MACE-MPA-0 (machine-learned potential) gives TiTa2NbCo8 (R3m) a unit cell volume (hexagonal axes, 36 atoms) of 456.8 Å³ and a volume per atom of 12.69 Å³. DFT (r2SCAN) gives Y6Al2O (Fm-3m) a unit cell volume (Z = 4) of 875.0 Å³.